Computed values

Within DFT (r2SCAN), RhTa2B2 [P4/mbm] is found to have an electronic density of states at the Fermi level N(E_F) of 0.49 per eV per atom.
NiRhPt [I4mm] was studied in DFT (r2SCAN), where its electronic density of states at the Fermi level N(E_F) equals 0.96 per eV per atom.